Sr2BeAs2 [Cmc21]; GGA-PBEsol; D(E) averaged from about 0.4 eV below to about 0.4 eV above EF 0.097 states/eV per atom
W-Ta compound WTa3 [Immm, orthorhombic]; rev-vdW-DF2; D(E) averaged from about 0.4 eV below to about 0.4 eV above EF 1.077 states/eV per atom
titanium ruthenium phosphide TiRu6P4 [P-6m2, hexagonal]; AM05; D(E) averaged from about 0.4 eV below to about 0.4 eV above EF 0.430 states/eV per atom
Hf4S4SeTe3 [P1, triclinic]; rev-vdW-DF2 (remark: doubtful: it relaxed to a cell whose proportions differ from the given one's by over 8%); D(E) averaged from about 0.4 eV below to about 0.4 eV above EF 0.207 states/eV per atom